Simulation summary

Q: What does DFT (r2SCAN) give for ScHf2Ru3 (space group P-3m1)?
A: The energy above the convex hull is 0.0 meV per atom, the cohesive energy per atom is 6.76 eV atom⁻¹, the N(E_F) is 0.27 per eV per atom, the band value of the electronic specific heat coefficient is 3.78 mJ/(mol K²), the density is 11.73 g/cm3 and the formation energy E_f calculated with spin–orbit coupling (SOC) is -0.822 eV atom⁻¹.

Task: estimate the PBEsol+DMFT result for CoTe (space group P63/mmc).
Answer: electronic specific heat coefficient C_el/T 6.288 mJ/(mol K²)

Task: estimate the PBEsol, quasi-harmonic to first order, at constant pressure, with the electrons' part, if any result for Zn5Be4Fe3Si6O24 (space group P1).
Answer: isobaric heat capacity C_p at 300 K (PBEsol) 714 J/(mol K)

Task: estimate the DFT (r2SCAN) result for TbB3O6 (terbium metaborate) (space group Pbcn).
Answer: vib. entropy (50 K) 7 J/(mol K), vib. entropy (100 K) 30 J/(mol K), vib. entropy (200 K) 83 J/(mol K), vib. entropy (298 K) 131 J/(mol K), vib. entropy (600 K) 252 J/(mol K) and vib. entropy (1000 K) 363 J/(mol K)

Task: estimate the DFT (r2SCAN) result for TaW2 (space group Cmcm).
Answer: energy above the convex hull 6 meV per atom, cohesive energy per atom 8.08 eV atom⁻¹, N(E_F) 0.39 per eV per atom, band value of the electronic specific heat coefficient 2.76 mJ/(mol K²), density 18.42 g/cm3 and formation energy E_f calculated with spin–orbit coupling (SOC) -0.109 eV atom⁻¹

Q: What does PBEsol+DMFT give for Co3AgAl4 (space group P3m1) (keeping the Co3CuAl4 lattice)?
A: The electronic specific heat coefficient C_el/T is 45.896 mJ/(mol K²).

Task: estimate the DFT (r2SCAN) result for Fe3Se8 (space group R-3).
Answer: energy above the convex hull 66 meV per atom, cohesive energy per atom 3.31 eV atom⁻¹, N(E_F) 0.35 per eV per atom, band value of the electronic specific heat coefficient 9.1 mJ/(mol K²) and density 5.76 g/cm3

Task: estimate the r²SCAN+rVV10 result for La3HfAs4 (space group Cmmm).
Answer: energy above the convex hull 55 meV per atom, cohesive energy per atom 5.57 eV atom⁻¹, N(E_F) 0.25 per eV per atom, band value of the electronic specific heat coefficient 4.80 mJ/(mol K²), density 7.04 g/cm3 and formation energy E_f calculated with spin–orbit coupling (SOC) -1.615 eV atom⁻¹

Task: estimate the PBEsol, harmonic result for Ni6Si2B (space group P-62m).
Answer: upper bound over lower bound of the lowest phononic bandgap from DFT-PBEsol (taken as 1 without a gap) 1.04, harmonic ZPVE at the GGA-PBEsol level 48.3 meV per atom, vibrational contribution to the entropy at T = 298 K from DFT-PBEsol 220.5 J/(mol K) and ρc_v (PBEsol, harmonic, 298 K) 3.59 MJ/(m³·K)

Q: What does DFT (r2SCAN) give for Ag3In with 2 of 15 Ag atoms replaced by Cu?
A: The relative volume change upon formation from the pure elements is -6.16 %, the formation enthalpy is -0.0183 eV/atom and the E_hull (compound itself excluded from the hull) is 0.027 eV/atom.

Q: What does PBEsol+DMFT give for Pt3PdNi4 (space group Pmm2)?
A: The electronic specific heat coefficient C_el/T is 77.048 mJ/(mol K²).

Task: estimate the DFT (r2SCAN) result for AgZn7Al4 (space group P-3m1).
Answer: energy above the convex hull 33 meV per atom, cohesive energy per atom 2.28 eV atom⁻¹, N(E_F) 0.26 per eV per atom, band value of the electronic specific heat coefficient 7.4 mJ/(mol K²) and density 6.13 g/cm3